DFT results

compound  symmetry  theory  cell volume (hexagonal axes, Z = 3) [Å³]  volume per atom [Å³]
potassium mercury palladium fluoride K2HgPdF6  R-3  r2SCAN  490.2  16.34